Computed values

Within r²SCAN, tetragonal Ru2Si3 in P-4c2 is found to have an electron Fröhlich coupling constant of 1.05, a binding energy of the electron polaron of 35 meV, a polaron effective mass m*p (electron) of 1.7 m_0, a Frohlich coupling strength for holes of 0.570, an E_bind of the hole polaron of 19 meV and a hole polaron effective mass of 0.44 m_0.

Within PBEsol, BaSn₅ intermetallic in P6/mmm is found to have an ω_log of 6.9 meV, a London penetration depth λL in the clean limit of 41 nm, a clean-limit coherence length of 239 nm, a relative width of the superconducting gap distribution on the Fermi surface of 40 % and a λep⟨(ħω)²⟩ of 62 meV².

Within r2SCAN+rVV10, tetragonal GeO₂(110) with an orthorhombic Pb₂OClF(001) overlayer is found to have a work of separation W_sep of 0.919 J/m², a closest atomic contact across the interface of 1.89 Å and an interfacial dipole energy of -1.31 eV.

Within r²SCAN, Fe2Ni3Rh in Cmmm is found to have a closest Ni–Ni contact distance of 2.52 Å, a shortest Fe–Ni bond length of 2.53 Å and a shortest Fe–Rh bond length of 2.54 Å.

Within r²SCAN, B2 RuAl in Pm3̄m is found to have a mean net atomic charge of Ru from Bader analysis of -2.07 e and a mean net atomic charge of Al from Bader analysis of 2.07 e.

Within r2SCAN + SOC, holes in Al₂Se₂S in Imm2 is found to have a maximum S²σ/τ at 300 K of 11 ×10¹⁰ W/(m K² s), a maximum S²σ/τ at 600 K of 24 ×10¹⁰ W/(m K² s) and a maximum S²σ/τ at 900 K of 32 ×10¹⁰ W/(m K² s).

the GaAs/In₀.₃₁₂₅Al₀.₅Ga₀.₁₈₇₅P heterojunction grown on GaAs(001) was studied in HSE06 + SOC, where its VBO (GaAs − In₀.₃₁₂₅Al₀.₅Ga₀.₁₈₇₅P) equals 0.696 eV, its calculated Eg(GaAs) equals 1.304 eV and its calculated Eg(In₀.₃₁₂₅Al₀.₅Ga₀.₁₈₇₅P) equals 2.069 eV.

Li replacing Mg (Li_Mg) in Mg₂ZnO₃ (magnesium zinc oxide) in Cmc2₁ (growth conditions most conducive to defect formation) was studied in r2SCAN with HSE06 band edges (remark: further charges may be stable), where its E_form at the VBM (q = +1) equals 1.92 eV, its E_form at the VBM (q = 0) equals 1.31 eV and its E_form at the VBM (q = -1) equals 2.83 eV.

Within r2SCAN with HSE06 band edges, Ti on Nb's site in Sr2AlNbO6 in Fm-3m is found to have a no-phonon line energy for electron trapping by the defect in charge state 0 of 3.74 eV, a structural relaxation energy after a defect of charge 0 captures an electron of 0.94 eV, an avg. phonon energy (e⁻ capture at q = 0) of 61 meV, a Huang–Rhys factor (lower bound) for electron capture in the 0 charge state of 15.3, a classical activation energy for non-radiative electron capture by a centre of charge 0 of 2.08 eV and an Eem (radiative e⁻ capture, initial charge 0) of 2.80 eV.

The (1 0 1) facet of Sc₃AgN (scandium silver nitride) in I4/mcm (top layer Sc, then ScAg) was studied in r²SCAN, where its electron work function equals 3.9 eV.

Within r2SCAN+rVV10 with HSE06 band edges, the tetragonal Ni₃P(100)/orthorhombic Rh₂S₃(100) interface (remark: this method failed a lab check: a barrier's change between two metals on one substrate) is found to have an Ec − EF at the interface of 0.65 eV and an EF − Ev at the interface of 0.49 eV.

melt-quenched amorphous tantalum aluminum lanthanum oxide (Al/(Ta+Al+La) = 0.25, La/(Ta+Al+La) = 0.23) was studied in r²SCAN (remark: a learned potential made the glass), where its static dielectric constant equals 17.145.

Within Boltzmann equation in the hybrid HSE06, RuBO₃ in R3̄c (temperature: 300) (remark: without scattering by spins) is found to have an average lattice thermal conductivity at 300 K (HSE06) of 54.4 W/mK, a LTC in the most thermally resistive direction at 300 K from the phonon Boltzmann equation at the HSE06 level of 50.56 W/mK and a ratio of maximum to minimum directional lattice thermal conductivity at 300 K from the Boltzmann transport equation with HSE06 of 1.12.

Sc₃GeN in P4/mbm was studied in r²SCAN, where its optical dielectric constant (real part, 633 nm) equals 4.1 and its ε2 at 633 nm equals 9.7.

Within r²SCAN, Y₄CoBi intermetallic in P2₁/c is found to have a N(EF) including spin-orbit coupling of 0.41 per eV per atom.

LiUO₂(BO₃) in P2₁/c (at 300 kelvin) was studied in r²SCAN, where its v_median of heat carriers along the axis of largest κ equals 1.9 km/s and its median lifetime of the phonons responsible for heat conduction along the easiest heat-flow direction equals 8.2 ps.